DFT results

r2SCAN predicts that Y₂TeO₆ in P321 has a density ρ of 5.42 g/cm3, an energy above the convex hull of competing phases of 12 meV per atom and an atomisation energy per atom of 5.84 eV per atom.
r²SCAN+rVV10 gives Ag₄P₃ in P1 a density ρ of 6.88 g/cm3, an energy above the convex hull of competing phases of 34 meV per atom, an atomisation energy per atom of 3.32 eV per atom and a DOS at the Fermi level of 0.11 per eV per atom.
r2SCAN predicts that Sr₂Al₇Ge in P4mm has a density ρ of 3.30 g/cm3.
r²SCAN+rVV10 gives GeSi₂O₆ in C2 a density ρ of 3.31 g/cm3, an energy above the convex hull of competing phases of 49 meV per atom and an atomisation energy per atom of 6.01 eV per atom.
r2SCAN predicts that MnFeN₂ in P-3m1 has a density ρ of 6.55 g/cm3, an energy above the convex hull of competing phases of 104 meV per atom, an atomisation energy per atom of 4.63 eV per atom and a DOS at the Fermi level of 0.32 per eV per atom.
r2SCAN predicts that Rb₂SrBr₄ in Pbam has a density ρ of 3.45 g/cm3, an energy above the convex hull of competing phases of -2 meV per atom and an atomisation energy per atom of 3.42 eV per atom.
r²SCAN+rVV10 gives glassy Al₀.₈₃Sc₀.₁₇O₁.₁₃N₀.₂₅ (remark: a learned potential made the glass) a density ρ of 3.217 g/cm3, a tensile modulus of 161.472 GPa, a ⟨CN_cation⟩ of 4.627, a mean bond length ⟨d⟩ of 1.887 Å and a ΔE_form of -2.941 eV per atom.
r²SCAN0 gives Y8GeSi7O28 in Cm a density ρ of 4.15 g/cm3 and an energy above the convex hull of competing phases of 3 meV per atom.
r2SCAN gives BaCoRhAsP in C222 (1 + 1 superlattice) a density ρ of 6.847 g/cm3, a ⟨dNN⟩ of 2.506 Å, a lattice parameter a of 5.512 Å, a unit-cell parameter b of 12.91 Å, a lattice parameter c of 5.522 Å and an average distance from P to its 4 nearest neighbors of 2.270 Å.
r2SCAN predicts that La₂WO₅ in P4₂/m has a density ρ of 7.36 g/cm3, an energy above the convex hull of competing phases of 124 meV per atom and an atomisation energy per atom of 6.86 eV per atom.
r2SCAN gives CrMn₇BeAl₃B₈ in Pmm2 a density ρ of 5.50 g/cm3, an energy above the convex hull of competing phases of 46 meV per atom and a DOS at the Fermi level of 0.44 per eV per atom.
r2SCAN gives CdRh2In in Fm-3m a density ρ of 11.04 g/cm3, a ⟨dNN⟩ of 2.765 Å, a lattice parameter a of 6.386 Å and an average distance from the Cd site to its 8 nearest neighbors of 2.765 Å.